DFT results

tetragonal ordered BaIn0.5Al3.5 (P-4m2) by DFT (r2SCAN) => bulk resistivity times mean free path along the axis where the product is largest 90.0 ×10⁻¹⁶ Ω m²
Ir2VIn (P4/mmm) by DFT (r2SCAN) => bulk resistivity times mean free path along the axis where the product is largest 16.5 ×10⁻¹⁶ Ω m²
Y6ScIn (P4/mmm) by DFT (r2SCAN) => bulk resistivity times mean free path along the axis where the product is largest 43.0 ×10⁻¹⁶ Ω m²
Ca6ZnIn (I4/mmm) by DFT (r2SCAN) => bulk resistivity times mean free path along the axis where the product is largest 29.4 ×10⁻¹⁶ Ω m²